Y3Au3Ag3Al2Ga in #44; PET-OMat-S (machine-learned potential); volume of the unit cell (24 atoms) 475.9 Å³; volume per atom 19.83 Å³
rubidium indium telluride (RbInTe) in #63; r²SCAN; unit-cell volume (Z = 4) 476.5 Å³
Ge3S2Se in P-3m1; GGA-PBEsol; unit cell volume 119.0 Å³; number of formula units Z 1
Al4Te3S3 in Cm; GGA-PBEsol; unit cell volume 543.5 Å³; number of formula units Z 2; volume per atom 27.18 Å³
PbAlGeH in #156; PET-MAD-S 1.6 (machine-learned potential); unit-cell volume 79.53 Å³; number of atoms in the cell 4
intermetallic Ti3Cu4 in #139; GGA-PBEsol; unit cell volume 188.3 Å³; number of atoms in the cell 14
La2IrAgAl in P21/m; r²SCAN; unit cell volume 248.3 Å³; number of formula units Z 2
RbK2NaRu2O8 in #14; r²SCAN; unit-cell volume 860.2 Å³; number of atoms in the cell 56
Cd3ZnSe2Te2 in Cmm2; GGA-PBEsol; unit cell volume 471.1 Å³; number of formula units Z 2
ordered Sr2.5Ca2.5Mg in #12; r²SCAN; volume of the unit cell (24 atoms) 1064 Å³
titanium tantalum oxide (TiTaO4) in #7; r2SCAN+U; unit cell volume (12 atoms) 135.5 Å³; volume per atom 11.29 Å³
CsNaK2I4 in P2/m; SevenNet-l3i5 (machine-learned potential); unit cell volume 377.8 Å³; number of formula units Z 1
ordered W0.4Mo0.6N in #187; GGA-PBEsol; volume of the unit cell 100.0 Å³; number of atoms in the cell 10; volume per atom 10.00 Å³
HgGa2Se2Te2 in C2; GGA-PBEsol; unit cell volume (14 atoms) 398.6 Å³; volume per atom 28.47 Å³
Na2Sb2STe2Se in #1; HSE06; unit cell volume (8 atoms) 245.6 Å³
orthorhombic perovskite EuRhO3; GGA-PBE; unit-cell volume (20 atoms) 243.0 Å³